DFT results

Q: What does r²SCAN give for NiFeTe3 in P-6c2, No. 188?
A: The net moment is 0.00 μB/formula unit.

Task: estimate the r²SCAN result for Sr9Mn2Bi6O2 in P4mm.
Answer: net moment 0.00 μB/formula unit

Q: What does r²SCAN+rVV10 give for PdCuP in P-62m, No. 189?
A: The net moment is 0.00 μB/formula unit.

Q: What does r²SCAN give for Ba2MgTe3 in Pnma, No. 62?
A: The net moment is 0.00 μB/formula unit.

Task: estimate the r²SCAN result for OsZn2H6 in P21/c, No. 14.
Answer: net moment 0.00 μB/formula unit

Q: What does PBE give for WRuO4 in P-6m2, No. 187 (remark: another spin order may be lower)?
A: The net moment is 0.81 μB/formula unit.

Q: What does rev-vdW-DF2 give for LaPdSb2 in P4/nmm, No. 129?
A: The net moment is 0.00 μB/formula unit.

Q: What does r²SCAN+U+rVV10 give for Na6CoBr8 in R-3m?
A: The net moment is 0.00 μB/formula unit.

Task: estimate the HSE06 result for Cu2MgGeSe4 in I-42m, No. 121.
Answer: net moment 0.00 μB/formula unit

Q: What does r²SCAN+U give for MnAuAlO4 in P2/c, No. 13 (remark: the magnetic order is undecided)?
A: The net moment is 3.00 μB/formula unit.

Task: estimate the r²SCAN result for smithite AgAsS2.
Answer: net moment 0.00 μB/formula unit

Q: What does r²SCAN give for Hf3Pt2C2 in R-3m, No. 166?
A: The net moment is 0.00 μB/formula unit.

Task: estimate the LDA+U result for Nd3Tl in Pm-3m, No. 221 (remark: other calculations of this phase find no net moment).
Answer: net moment 10.31 μB/formula unit

Q: What does r²SCAN give for DyRh3B2 in P6/mmm (remark: 4f moments left out)?
A: The net moment is 0.00 μB/formula unit.

Task: estimate the PBEsol+SOC result for AuCoF6 in P-1 (remark: other calculations of this phase find no net moment).
Answer: net moment 3.98 μB/formula unit

Q: What does BEEF-vdW give for manganese germanium diarsenide (MnGeAs2) in I-42d, No. 122 (remark: in its own antiferromagnetic order)?
A: The net moment is 0.00 μB/formula unit.